First-principles data

crystal & symmetry & functional & result \\
\hline
SbFeO$_{3}$ & R3c, No. 161 & DFT-PBEsol & cell volume V (hexagonal axes, Z = 6) 370.0 Å³ \\
α-Sn & - & SevenNet-0 (machine-learned potential) & unit cell volume (8 atoms) 293.1 Å³; volume per atom 36.64 Å³ \\
Mg$_{8}$N$_{4}$H$_{3}$F & R-3m, No. 166 & DFT-PBEsol & volume of the unit cell (hexagonal axes) 531.6 Å³; number of atoms in the cell 48 \\
BaLu$_{2}$Se$_{4}$ & Fd-3m, No. 227 & DFT-PBEsol & volume of the unit cell (Z = 8) 1772 Å³; volume per atom 31.65 Å³ \\
AuAlSeS & Cm, No. 8 & DFT (LDA) & cell volume V 486.2 Å³; number of formula units Z 6 \\
Al$_{2}$STe$_{2}$ & I4$_{1}$md, No. 109 & DFT (LDA) & volume of the unit cell 653.0 Å³; number of atoms in the cell 20 \\
LiNbPtZn & F-43m, No. 216 & SCAN & volume of the unit cell (16 atoms) 226.5 Å³ \\
Al$_{2}$CO & P-4m2, No. 115 & DFT (LDA) & conventional cell volume 43.09 Å³; number of atoms in the cell 4; volume per atom 10.77 Å³ \\